Computed values

a learned potential, quasi-harmonic to first order, on a structure that the potential relaxed and DFT didn't gives B1 O3 Y1 in R-3c a mean linear thermal expansion at 300 K by a learned potential of 2.1 10⁻⁶/K, a mean linear thermal expansion from 300 to 1000 K by a learned potential of 3.2 10⁻⁶/K, a mean Grüneisen parameter at 300 K by a learned potential of 0.40, a thermal pressure coefficient at 300 K by a learned potential of 0.92 MPa/K, a thermal expansion along a at 300 K by a learned potential of -2.2 10⁻⁶/K and a thermal expansion along b at 300 K by a learned potential of -2.2 10⁻⁶/K.